Simulation summary

tetragonal Y4Cu4O4Se3S (space group I4mm, tetragonal); hybrid DFT (HSE06); cell volume V (Z = 2) 517.9 Å³